Simulation summary

hybrid DFT (HSE06) run on (NO)₂(B₂F₇)(BF₄) (space group C2) finished: calculated smallest valence-to-conduction band separation at the same k-point = 4.56 eV
DFT (r2SCAN) run on SrZnPoO₅ (space group C2/c) finished: calculated smallest valence-to-conduction band separation at the same k-point = 1.07 eV, calculated E_gap with SO coupling = 1.09 eV
hybrid DFT (HSE06) run on GaAsO₄ (space group C2/m) finished: calculated smallest valence-to-conduction band separation at the same k-point = 3.95 eV, calculated E_gap with SO coupling = 3.72 eV, mass per unit volume = 5.07 g/cm3, E_hull (compound itself excluded from the hull) = 120 meV per atom; vs measured: GaAsO4 (hexagonal, P3121): density = 4.2 g/cm³ (calculated from X-ray cell)
hybrid DFT (HSE06) run on CsNiUTe₃ (space group Cmcm) finished: calculated smallest valence-to-conduction band separation at the same k-point = 1.23 eV
hybrid DFT (HSE06) run on AgAlS₂ (space group R-3m) finished: calculated smallest valence-to-conduction band separation at the same k-point = 3.17 eV, calculated E_gap with SO coupling = 2.64 eV; vs measured: AgAlS2 (chalcopyrite, I-42d): band gap = 3.13 eV
hybrid DFT (HSE06) run on K₄HgSb₂ (space group R-3m) finished: calculated smallest valence-to-conduction band separation at the same k-point = 1.55 eV, calculated E_gap with SO coupling = 1.38 eV, calculated spin-orbit-corrected direct band-gap energy = 1.38 eV
hybrid DFT (HSE06) run on (O₂)FeF₆ (space group P-1) finished: calculated smallest valence-to-conduction band separation at the same k-point = 2.79 eV
hybrid DFT (HSE06) run on Ba₄SnSb₄ (space group P4₂/nmc) finished: calculated smallest valence-to-conduction band separation at the same k-point = 0.39 eV, calculated E_gap with SO coupling = 0.20 eV, calculated spin-orbit-corrected direct band-gap energy = 0.20 eV